| Compound | Space group | Method | Cell volume V (Z = 4) [Å³] | Volume per atom [Å³] |
|---|---|---|---|---|
| NiSiS | Pca2_1, #29 | HSE06 | 164.4 | 13.70 |